First-principles data

Th3Sb2F6 (space group P-62m)
functional: r2SCAN+rVV10
total magnetic moment per atom: 0.00 μB/atom

Zn₂SiS₄ (space group I-4)
functional: r2SCAN+rVV10
total magnetic moment per atom: 0.00 μB/atom

Cr2GaC (space group P63/mmc)
functional: RPBE
remark: in its own antiferromagnetic order
total magnetic moment per atom: 0.00 μB/atom

CuFePb (space group P4/nmm)
functional: PBEsol
total magnetic moment per atom: 0.76 μB/atom